Calculated properties

Crystal, Symmetry, Case, Theory, Remark, Result, experiment
baddeleyite (ZrO2), -, carbon–hydrogen complex (C_{O}–H_{i}), PBE0, C_O–H_i(+7) may not be converged; C_O–H_i(+5) may not be converged, (+5/+7) thermodynamic transition level above the valence band edge 2.53 eV, -
Ca2Hf3O8, C2/m, -, r2SCAN, -, incompressibility 126 GPa, -
NiAu2GeO4, P2/m, T = 600 K, r2SCAN+U, -, 50% quantile of the κL-weighted phonon frequency distribution 68 cm⁻¹; 90% quantile of the κL-weighted phonon frequency distribution 239 cm⁻¹, -
La3IrPt2, C2/m, -, r2SCAN, -, 5d orbital population per Pt atom (occupied states) 8.9; centre of gravity of the occupied Pt 5d states with respect to the Fermi energy -3.61 eV, -
AgAsTeO6, P-31c, -, r2SCAN, -, mass density 5.83 g/cc; signed distance to the hull of all other phases (positive above) -32 meV atom⁻¹; atomization energy per atom 3.76 eV atom⁻¹, -
Nd(SO4)(OH), P21/c, "neodymium-site vacancy (V_{Nd}), at the defect's most favorable μ limit", r2SCAN with HSE06 band edges, -, defect formation energy of the +2 charge state for EF at the valence band edge 2.31 eV; defect formation energy of the 0 charge state for EF at the valence band edge 5.02 eV; defect formation energy of the -1 charge state for EF at the valence band edge 7.03 eV; defect formation energy of the -2 charge state for EF at the valence band edge 9.87 eV; defect formation energy of the -3 charge state for EF at the valence band edge 12.44 eV, -
LuIr2, Fd-3m, -, PBEsol + SOC, -, electron-phonon coupling strength 0.55; share of the total EPC constant due to the three lowest-frequency phonon branches 17 %; superconducting Tc 1.4 K; anisotropic superconducting transition temperature 1.5 K; Tc^McMillan 1.5 K; Allen–Dynes Tc 1.5 K, superconducting temperature 2.47 K (C15)
Ca4TbO(BO3)3, Cm, -, r2SCAN, -, elastic constant C11 179 GPa; elastic constant C12 70.5 GPa; elastic constant C13 86.1 GPa; elastic constant C22 184 GPa; elastic constant C23 72.0 GPa; elastic constant C33 170 GPa, -
Ta6Zn7, R-3m, -, r2SCAN, -, average linear thermal expansion coefficient at 300 K 8.8 ppm/K; average linear CTE (300–1000 K) 9.1 ppm/K; direction-averaged linear thermal expansivity at 300 K from a full quasi-harmonic calculation 9.1 ppm/K; thermodynamic Gruneisen parameter (300 K) 1.78; (∂P/∂T)_V at 300 K 4.6 MPa/K; zero-point lattice expansion ΔV/V 0.32 % of volume, -
ordered Sr0.75Ca0.25O, Cmmm, -, r2SCAN, -, elastic constant C44 59.5 GPa; elastic constant C55 68.9 GPa; elastic constant C66 60.0 GPa, -
MgGa2SnN4, I-42m, -, r2SCAN, -, ab-plane effective electron mass 0.17 m₀; electron effective mass along c 0.17 m₀, -
Sc4AgGaAl2, R-3m, -, r2SCAN, -, lightness (L*) 78; a* value 1; b* value 3; C*ab 3, -